Simulation summary

* CsSr2PaO5 (Immm): r²SCAN volume of the conventional unit cell (18 atoms) 338.8 Å³, volume per atom 18.82 Å³